Simulation summary

Task: estimate the DFT (PBEsol) result for In2Au (Fm-3m) (uniaxial strain ∥ [001]: +0.5%).
Answer: electronic density of states near the Fermi level (within about 0.2 eV) 0.343 states/eV per atom, mean magnitude of the group velocity on the Fermi surface 11.56 10⁵ m/s, Drude plasma energy ħω_p averaged over directions 7.369 eV, ab-plane unscreened plasma frequency 7.343 eV, intraband plasma frequency ω_p (E ∥ c) 7.420 eV and ρ_0λ averaged over transport directions 11.19 10⁻¹⁶ Ω m²

Task: estimate the RPBE result for MoTaC2 (R-3m) (external pressure of 9 GPa).
Answer: electronic density of states near the Fermi level (within about 0.2 eV) 0.441 states/eV per atom and mean magnitude of the group velocity on the Fermi surface 5.695 10⁵ m/s